DFT results

Formula; Space group; System; Method; Remark; Result
Ba2Ag12Sb7; P-3; -; r²SCAN; -; "mean Bader charge (Ba) 1.33 e; mean Bader charge (Ag) -0.07 e; mean Bader charge (Sb) -0.26 e"
Fe3Mo; Pm-3n; using the CrFe3 cell parameters; GGA-PBEsol; -; "elastic constant C44 66.85 GPa; largest spin moment on one atom 1.855 μB; Poisson's ratio (Hill average) 0.354; longitudinal speed of sound in a polycrystal 6.969 km/s; transverse speed of sound in a polycrystal 3.308 km/s; elastic Debye temperature 497.4 K"
BaMgGa3; I-4m2; -; HISS; -; density of states within about 0.2 eV of the Fermi level 0.288 states/eV per atom
Cd5NiO6; P31m; -; HSE; doubtful: the run may have ended in a false, metastable or unconverged electronic or spin state; "density of states within about 0.4 eV of the Fermi level 0.162 states/eV per atom; spin polarisation near the Fermi level -77.42 %; largest spin moment on one atom 1.799 μB"
LaMgCuAu; F-43m; -; r²SCAN; -; density 8.07 g/cm³
trirutile-type MgTa2O6; -; native O interstitial; r²SCAN with HSE06 band edges; further charges may be stable; "unpaired electrons (charge 0) 0.00; unpaired electrons (charge -1) 1; unpaired electrons (charge -2) 0.00"
CH3NH3AsO2·H2O; P21; -; r²SCAN; -; "refractive indices for light polarised (at θ = 63° from z and φ = 0° from x) 1.555; refractive indices for light polarised (at θ = 27° from z and φ = 180° from x) 1.602; refractive indices for light polarised (along b) 1.662"
NbSiSe; P4/nmm; -; rev-vdW-DF2; -; volume 18 Å³/atom
Al2NP; P-4m2; -; HSE; -; mean electron effective mass 0.33 m_e
tetragonal Rb2KScF6; -; electron carriers; HSE06+SOC; -; highest power factor over relaxation time (with a coefficient of at least 100 microvolt per K, 300 K) 3.6 ×10¹⁰ W/(m K² s)
Ca6Al2O; C2/m; -; r²SCAN+D3(BJ); -; density of states within about 0.4 eV of the Fermi level 0.712 states/eV per atom
MnI2F2; Cmmm; -; r²SCAN+U+rVV10; -; density 5.20 g/cm³
cubic Cu(111) deposited on cubic Na2Te(111); -; -; r²SCAN+rVV10; this method failed a lab check: work of separation; work of separation 0.586 J/m²
NbOF3; P-421m; -; r²SCAN+rVV10; -; "energy above hull 61 meV/atom; cohesive energy 5.68 eV/atom; density 4.16 g/cm³"
LaFeGeN; P4/nmm; -; r²SCAN; -; "site moments (Fe) 2.50 μB; site moments (Ge) -0.04 μB; site moments (N) -0.03 μB"
glassy Ni-B-Ta (35 at.% B and 15 at.% Ta, balance Ni); -; -; r²SCAN; "a learned potential made the glass; this method failed its lab check"; "total thermal conductivity at 300 K 4.69 W/(m K); electronic thermal conductivity at 300 K 4.08 W/(m K); vibrational thermal conductivity at 300 K 0.61 W/(m K)"
Ag4ZrS4; I-42m; -; r²SCAN; -; volume 23 Å³/atom
Y2CoGeO6; P21/c; -; r²SCAN+U; -; "rms displacement along one axis at 0 K (Y) 0.035 Å; rms displacement along one axis at 0 K (Co) 0.039 Å; rms displacement along one axis at 0 K (Ge) 0.033 Å; rms displacement along one axis at 0 K (O) 0.054 Å"
Ba2P7Br; P21/m; electrons; HSE06+SOC; -; "Seebeck coefficient at 600 K (doping 1e+18 per cm³) -626 μV/K; Seebeck coefficient at 600 K (doping 1e+19 per cm³) -428 μV/K; Seebeck coefficient at 600 K (doping 1e+20 per cm³) -240 μV/K; Seebeck coefficient at 600 K (doping 1e+21 per cm³) -91 μV/K"
C9H13EuN4O9; P-1; -; r²SCAN+rVV10; -; "elastic constant (C45) 1.6 GPa; elastic constant (C46) 6.6 GPa; elastic constant (C56) 1.7 GPa"
HgCo2Cl6; C2/c; -; r²SCAN+U+rVV10; -; "electrons per atom (filled shells, Hg 5d) 10; band centre from the valence band top (filled shells, Hg 5d) -5.32 eV; electrons per atom (filled shells, Co 3d) 7.2; band centre from the valence band top (filled shells, Co 3d) -2.90 eV; electrons per atom (filled shells, Cl 3p) 5.6; band centre from the valence band top (filled shells, Cl 3p) -1.94 eV"
Ba2V2O7; P-1; at 300 K; r²SCAN; -; "frequency below which heat is carried (50%) 38 cm-1; frequency below which heat is carried (90%) 93 cm-1"
Ba5Ag5Zn2; C2/m; -; r²SCAN; -; resistivity times mean free path along worst axis 29.4 ×10⁻¹⁶ Ω m²
HfMoCo2Si2; Pmn21; -; RPBE; −1.73 eV on another face; adsorption energy of N by RPBE -1.10 eV